| Compound | Space group | Functional | Remark | Result |
|---|---|---|---|---|
| Ba2CuWO6 | C2/c | r2SCAN meta-GGA | - | volume of the conventional unit cell (40 atoms) 536.0 Å³ |
| Ga2AlNP2 | I-4m2 | HSE06 hybrid DFT | - | volume of the conventional unit cell 204.5 Å³; number of formula units Z 2 |
| Mo2SeTe3 | P3m1 | DFT-LDA | - | volume of the conventional unit cell 135.2 Å³; number of formula units Z 1 |
| Fe6SbSi | P4/mmm | r2SCAN meta-GGA | doubtful: it relaxed to a cell whose proportions differ from the given one's by over 8% | volume of the conventional unit cell 100.3 Å³; number of atoms in the cell 8 |
| Rb2LiZrOF5 | I4mm | SevenNet-l3i5 (machine-learned potential) | - | volume of the conventional unit cell (Z = 2) 326.8 Å³ |
| CoPt2Al2 | Imm2 | DFT (PBE) | - | volume of the conventional unit cell (Z = 2) 140.8 Å³ |
| hcp cobalt | P63/mmc | DFT (PBEsol) | - | volume of the conventional unit cell (2 atoms) 20.66 Å³; volume per atom 10.33 Å³ |
| Pd3SnSSe4 | P3m1 | rev-vdW-DF2 | - | volume of the conventional unit cell (Z = 1) 179.0 Å³ |